Computed values

When amorphous 64.4ZnO·22.6MgO·7.9Ga<sub>2</sub>O<sub>3</sub>·5.1Al<sub>2</sub>O<sub>3</sub> is calculated with r2SCAN+rVV10 (remark: a learned potential made the glass; this method failed its lab check; its conductivities tend to be low), the Allen-Feldman thermal conductivity at 300 K is 0.835 W/(m K) and the thermal diffusivity at 300 K is 0.314 mm²/s.